Calculated properties

Calculations on Hf2GeO6 (P42/mnm, no. 136) with HSE yield an E_f of -2.9 eV per atom.
With r2SCAN+rVV10, we obtain for tin(IV) iodate (P-1, no. 2) (at a temperature of 300 K) an intragranular κ_lat along the a axis (grain size 100 nm) of 1.7 W/mK, a lattice thermal conductivity κ_L of an individual 100 nm crystallite along the b axis of 1.4 W/mK and a lattice thermal conductivity along the c axis within a single 100 nm grain of 1.7 W/mK.
With r²SCAN, we obtain for the (10-110) face of ScTa4C5 (R-3m, no. 166) (terminated by ScTa4C5 over ScTa4C5) a mean of the two principal surface stresses (tension positive) of 3.7 N/m.
With r²SCAN, we obtain for RbErO2 (R-3m) a Frohlich constant for electrons of 2.58, an electron-polaron binding energy E_b of 157 meV, an effective mass of the electron polaron of 0.99 m_e and an average LO phonon energy of 59 meV.
With GGA-PBEsol, we obtain for Zn2GaAl2 (P-3m1, no. 164) (remark: without LO-TO splitting) a maximum zone-center phonon frequency (no LO-TO splitting) of 245 cm⁻¹.
Calculations on ScBr2I (C2/m, no. 12) with r²SCAN (remark: doubtful: it includes the strain energy of another functional's geometry) yield an E_f of -2.0 eV per atom.
Calculations on tetraindium triselenide (Pnnm, no. 58) with AMSET without the carriers' screening of phonons (r2SCAN's bands fitted to HSE06's, with spin-orbit coupling) yield a ratio of POP to total scattering rate for electrons in the pristine crystal at T = 600 K of 97 %, an n-type power factor anisotropy at 600 K (AMSET, best-axis peak over worst-axis value at the same doping) of 1.8, a (S²σ)_max along the best-performing axis (n-type, T = 600 K, AMSET) of 13.1 μW/(cm K²), an n-type electrical conductivity from AMSET at a carrier density of 10¹⁹ cm⁻³ and T = 600 K of 165 S/cm and an AMSET-calculated mobility at 600 K for an electron concentration of 10¹⁹ cm⁻³ of 103 cm2/V·s.
With r²SCAN, we obtain for the (100) face of NiV2S4 (C2/m, no. 12) (terminated by Ni over S) a WF of 4.1 eV.
With r2SCAN+rVV10, we obtain for C4H8CdF4MoN2O4 (P3221, no. 154) an average QTAIM atomic volume of F of 14.6 Å3.
With r²SCAN, we obtain for Mg4Cu4AsP3 (I4mm, no. 107) a CBM effective mass of 0.72 m_e.
Calculations on MoAl (P4/nmm, no. 129) with r²SCAN (remark: without LO-TO splitting) yield a maximum zone-center phonon frequency (no LO-TO splitting) of 366 cm⁻¹.
With HISS, we obtain for a neutral Ti vacancy in TaTi4C5 (I4/m) (30-atom cell) an average DOS within approximately ±0.4 eV of the Fermi level of 0.192 states/eV per atom.